Simulation summary

formula; space group; theory; shortest C–O bond length [Å]; shortest Os–C bond length [Å]; shortest Os–Cl bond length [Å]
OsC4O4Cl2; P42/mnm; r2SCAN+rVV10; 1.13; 1.97; 2.42